First-principles data

1. SbOCl3 (C2/m): rev-vdW-DF2 unit cell volume 459.8 Å³, number of formula units Z 4
2. tetragonal CaLa2Hg3 (P4/mmm): HSEsol unit cell volume 168.9 Å³, number of atoms in the cell 6
3. orthorhombic MoW5 (Cmmm): SevenNet-l3i5 (machine-learned potential) volume of the unit cell 193.9 Å³, number of atoms in the cell 12
4. rhombohedral NiPt3Al4 (R3): r2SCAN meta-GGA unit-cell volume (hexagonal axes) 335.3 Å³, number of atoms in the cell 24
5. trigonal ZrTa2Rh9 (P-3m1): BEEF-vdW conventional cell volume 181.9 Å³, number of atoms in the cell 12, volume per atom 15.16 Å³
6. tetragonal TaFeNiAl (I-4m2): SevenNet-0 (machine-learned potential) unit-cell volume 105.3 Å³, number of formula units Z 2
7. rhombohedral La2FeAlO6 (R-3): HSE06 hybrid DFT cell volume V (hexagonal axes, Z = 3) 344.1 Å³
8. rhombohedral Y3ScO6 (R3): r2SCAN meta-GGA unit cell volume (hexagonal axes) 412.5 Å³, number of formula units Z 3, volume per atom 13.75 Å³
9. rhombohedral VFe4AlSi2 (R-3m): r2SCAN meta-GGA unit cell volume (hexagonal axes) 256.1 Å³, number of formula units Z 3
10. cubic Cs2Pb2S3 (I213): r2SCAN meta-GGA unit-cell volume 1196 Å³, number of formula units Z 4
11. monoclinic BaZnGeS4 (P21/m): PET-OMAD-S (machine-learned potential) unit cell volume 335.2 Å³, number of atoms in the cell 14
12. orthorhombic VTe3 (Cmcm): r²SCAN+rVV10 volume of the unit cell 403.5 Å³, number of atoms in the cell 16
13. orthorhombic Pt5GeSi3 (Amm2): r2SCAN meta-GGA cell volume (Z = 2) 281.4 Å³
14. trigonal LuSc3In2N6 (P3m1): HSE06 hybrid DFT volume of the unit cell (Z = 1) 144.7 Å³
15. ZrTiVSi3 (Amm2): r2SCAN meta-GGA unit cell volume 186.1 Å³, number of atoms in the cell 12
16. SnMoS4 (P2/m): optB88-vdW volume of the unit cell 127.1 Å³, number of atoms in the cell 6